First-principles data

We ran r2SCAN+rVV10 on AuIn₅Se₈ (C2) and found that its Au 5d electron count per atom (filled states) is 9.7, its mean energy of the filled gold 5d states measured from the valence band edge is -2.94 eV, its In 5s electron count per atom (filled states) is 1.0, its mean energy of the filled indium 5s states measured from the valence band edge is -6.54 eV, its In 5p electron count per atom (filled states) is 1.6 and its Se 4p electron count per atom (filled states) is 4.5.
When CaTi₂O₄ (Cmcm) is calculated with r2SCAN+U, the magnetic moment per atom is 0.00 μB/atom.